Simulation summary

According to DFT-r2SCAN, Y₃PdSn₃Ge₂ (P6̄2m) has a resistivity × MFP, worst axis of 30.2 ×10⁻¹⁶ Ω m². At the rev-vdW-DF2 level, SnTaVS₆ (P3̄1m) (remark: not the ground state) shows a calculated density of 4.890 g/cm^3, a mean NN distance of 2.454 angstrom, a unit cell dimension a of 6.209 angstrom and a c-axis length of 11.04 angstrom.